Crystal, Symmetry, Theory, Energy of Mn²⁺'s emission from r2SCAN+U [eV]
ZnInO(PO4), Pnnm, "r²SCAN+U, scaled to measurement", 1.85